Calculations on LiNb13O33 in No. 12 with DD-RSH-CAM with spin-orbit coupling yield a theoretical energy band gap of 4.24 eV.
With GGA-PBEsol, we obtain for Co3Ge4Pd in No. 12 a density of states within about 0.2 eV of the Fermi energy of 0.630 states/eV per atom, a modulus of rigidity (Hill average) of 70.65 GPa, an isotropic Young's modulus in the Voigt–Reuss–Hill (VRH) scheme of 185.5 GPa, a Hill-averaged Poisson ratio of 0.313, a longitudinal wave velocity of the polycrystalline aggregate of 5.435 km s⁻¹ and a transverse elastic wave velocity in the polycrystal of 2.835 km s⁻¹.
Calculations on O9SnV3 in No. 9 with HSE yield an ε_∞ of 3.91, a RI of 1.98, a linear birefringence of 0.082, a sub-gap reflectivity R of 0.108 and an optical polarizability of 24.7 Å³ per formula unit.
With r²SCAN, we obtain for AgYZn17 in No. 160 a density of states at the Fermi level of 0.25 per eV per atom.